Crystal; Space group; System; Theory; Result
K2Al2Sb2O7; P-3m1; at 300 K; r2SCAN; median speed of heat-carrying phonons 3.1 km s⁻¹
YAuTe2; R3m; at 300 K; r2SCAN+rVV10; "median heat-carrier speed in the most thermally conductive direction 1.1 km s⁻¹; κ-weighted median phonon lifetime for transport along the most conductive direction 18 ps"
Al2(SeO3)3 (aluminium selenite); P63/m; at 600 K; r2SCAN; "median velocity of phonons carrying heat along the worst-conducting direction 1.7 km s⁻¹; median τph (heat carriers, lowest-κ direction) 7.2 ps"
CoBr2 (cobalt dibromide); P-3m1; at 300 K; r2SCAN+U+rVV10; "median velocity of phonons carrying heat along the worst-conducting direction 1.3 km s⁻¹; median τph (heat carriers, lowest-κ direction) 26 ps"
FeAl2TeO8; Cmmm; at 300 K; r2SCAN+U; "median velocity of phonons carrying heat along the worst-conducting direction 3.2 km s⁻¹; median τph (heat carriers, lowest-κ direction) 14 ps"
Ba2YAlS5; Cmc21; at 600 K; r2SCAN+rVV10; "median velocity of phonons carrying heat along the worst-conducting direction 2.0 km s⁻¹; median τph (heat carriers, lowest-κ direction) 13 ps"
MoO(SO4); P-1; at 300 K; r2SCAN+U; median velocity of phonons carrying heat along the worst-conducting direction 1.8 km s⁻¹
V3O7 (trivanadium heptaoxide); Pmmn; at 300 K; r2SCAN+U+rVV10; "median heat-carrier speed in the most thermally conductive direction 3.1 km s⁻¹; κ-weighted median phonon lifetime for transport along the most conductive direction 9.1 ps"
alpha-germanium monoselenide; Pnma; at 300 K; r2SCAN+rVV10; "median heat-carrier speed in the most thermally conductive direction 1.6 km s⁻¹; κ-weighted median phonon lifetime for transport along the most conductive direction 13 ps"
K3Eu(PO4)2; P21/m; at 300 K; r2SCAN; median speed of heat-carrying phonons 2.6 km s⁻¹
Ba2SrAl2As4; C2/m; at 300 K; r2SCAN+rVV10; "median heat-carrier speed in the most thermally conductive direction 1.4 km s⁻¹; κ-weighted median phonon lifetime for transport along the most conductive direction 9.5 ps"
α-Ga4GeO8; C2/m; at 300 K; r2SCAN; "median heat-carrier speed in the most thermally conductive direction 2.9 km s⁻¹; κ-weighted median phonon lifetime for transport along the most conductive direction 8.5 ps"
AgIn3As2S2; P-4m2; at 600 K; r2SCAN+rVV10; "median velocity of phonons carrying heat along the worst-conducting direction 1.5 km s⁻¹; median τph (heat carriers, lowest-κ direction) 14 ps"
Sn3GeS4; Pm; at 300 K; r2SCAN+rVV10; "median heat-carrier speed in the most thermally conductive direction 1.4 km s⁻¹; κ-weighted median phonon lifetime for transport along the most conductive direction 7.5 ps"
K2CoSe2; Ibam; at 300 K; r2SCAN+rVV10; "median velocity of phonons carrying heat along the worst-conducting direction 1.2 km s⁻¹; median τph (heat carriers, lowest-κ direction) 7.9 ps"
PdSeO3 (palladium(II) selenite); Pnma; at 600 K; r2SCAN; "median velocity of phonons carrying heat along the worst-conducting direction 1.4 km s⁻¹; median τph (heat carriers, lowest-κ direction) 7.0 ps"